Calculated properties

Task: estimate the r2SCAN+rVV10 result for Sb3Se2 (space group R-3m).
Answer: Fermi-level DOS including spin-orbit effects 0.59 per eV per atom

Q: What does r2SCAN give for Sc2Au3Zn5 (space group Cmc21)?
A: The Fermi-level DOS including spin-orbit effects is 0.38 per eV per atom.

Task: estimate the r2SCAN result for Lu2BiO2 (space group I4/mmm).
Answer: Fermi-level DOS including spin-orbit effects 0.11 per eV per atom

Q: What does r2SCAN give for Ti2Nb6Sn (space group C2/m)?
A: The Fermi-level DOS including spin-orbit effects is 1.03 per eV per atom.

Task: estimate the r2SCAN result for Au8Al2Ge (space group C2/m).
Answer: Fermi-level DOS including spin-orbit effects 0.25 per eV per atom

Q: What does r2SCAN give for Pd8Bi2Se (space group C2/m)?
A: The Fermi-level DOS including spin-orbit effects is 0.41 per eV per atom.

Task: estimate the r2SCAN result for Rb2BiCu3F12 (space group R-3m).
Answer: Fermi-level DOS including spin-orbit effects 0.06 per eV per atom

Task: estimate the r2SCAN result for Hf2PS (space group R3m).
Answer: Fermi-level DOS including spin-orbit effects 0.57 per eV per atom and binding energy per atom relative to free atoms (SOC included) 5.99 eV/atom